Simulation summary

Fe2PtNi9 (P4/mmm) by DFT-PBEsol => magnetization M 0.95 μ_B/atom
orthorhombic TiWRu₃Al₃ (#25) by SCAN => electronic DOS in a window of about ±0.2 eV centered on the Fermi energy 0.682 states/eV per atom